Calculated properties

Task: estimate the MACE-MPA-0 (machine-learned potential) result for Ga2AlN3 (P-3m1).
Answer: unit-cell volume 55.61 Å³, number of atoms in the cell 6 and volume per atom 9.268 Å³

Task: estimate the LDA result for Al2Pt2LaMg (P-3m1).
Answer: volume of the unit cell (Z = 1) 113.3 Å³

Task: estimate the r2SCAN result for Pt6WMg (P4/mmm).
Answer: unit cell volume 122.0 Å³, number of formula units Z 1 and volume per atom 15.25 Å³

Task: estimate the r2SCAN result for K2CdSiO4 (I-4).
Answer: unit-cell volume (Z = 2) 251.5 Å³ and volume per atom 15.72 Å³

Q: What does HSE06 give for LiRbTe (P4/nmm)?
A: The volume of the unit cell is 194.6 Å³ and the number of atoms in the cell is 6.

Task: estimate the LDA result for GeSb2STe3 (R3m).
Answer: cell volume V (hexagonal axes, Z = 3) 576.8 Å³

Task: estimate the r2SCAN+D4 result for NbTaO5 (P-1).
Answer: volume of the conventional unit cell (Z = 2) 167.0 Å³ and volume per atom 11.93 Å³

Q: What does PBE+D3(BJ) give for rock-salt ZnO?
A: The unit-cell volume is 78.97 Å³, the number of formula units Z is 4 and the volume per atom is 9.871 Å³.